Computed values

Calculations on LaNiCuGaSn (space group P4/nmm) with DFT-r2SCAN yield a NN Ni–Ga separation of 2.43 Å, a NN Ni–Sn separation of 2.53 Å, a NN Cu–Sn separation of 2.63 Å and a NN La–Ga separation of 3.29 Å.